Computed values

rhombohedral Sr₂AsCl in R3̄m by r2SCAN+SOC => volume of the unit cell (hexagonal axes) 375.4 Å³, number of formula units Z 3
tetragonal ordered Sr₀.₅Ca₀.₅TiO₃ in I4̄2m by rigid-ion Morse (force field) => unit-cell volume 234.1 Å³, number of atoms in the cell 20
monoclinic BeZn₄Te₅ in Cm by r2SCAN-L => cell volume V (20 atoms) 548.3 Å³
tetragonal ZrVSb in I4/mmm by r²SCAN => unit cell volume (Z = 4) 234.1 Å³
tetragonal Ag₂Hg₃Ge₃S₆ in I4̄m2 by r2SCAN+rVV10 => volume of the conventional unit cell (Z = 2) 614.6 Å³
Gadox (Gd₂O₂S) by GGA-PBE => unit cell volume 86.70 Å³, number of formula units Z 1
monoclinic Tb₂Cu(SO₄)₂(OH)₄ in P2₁/c by r2SCAN+U => volume of the conventional unit cell 444.4 Å³, number of formula units Z 2
monoclinic ZnGa₂SiS₆ in C2 by r2SCAN+rVV10 => conventional cell volume 833.2 Å³, number of formula units Z 4
tetragonal RhCu₂In in P4/mmm by GGA-PBEsol => unit cell volume 55.85 Å³, number of atoms in the cell 4, volume per atom 13.96 Å³
orthorhombic BaAg₂SnS₄ in I222 by rVV10 => cell volume V 412.2 Å³, number of atoms in the cell 16
rhombohedral Li₄ZnGa₂ in R3m by r²SCAN => volume of the unit cell (hexagonal axes, 21 atoms) 306.4 Å³
triclinic C₁₆H₁₆N₂Te₄ in P1̄ by r2SCAN+D3(BJ) => unit cell volume 468.0 Å³, number of atoms in the cell 38, volume per atom 12.32 Å³
orthorhombic BaAg₂SiSe₄ in I222 by SevenNet-0 (machine-learned potential) => unit cell volume 436.3 Å³, number of atoms in the cell 16
monoclinic Na₂Cu₂RuO₆ in C2/m by r²SCAN => unit cell volume 249.7 Å³, number of atoms in the cell 22, volume per atom 11.35 Å³
tiemannite (HgSe) by PET-OMAD-S (machine-learned potential) => cell volume 230.7 Å³, number of formula units Z 4
PrIr2Si2 in Pnma by r²SCAN => conventional cell volume (Z = 4) 373.6 Å³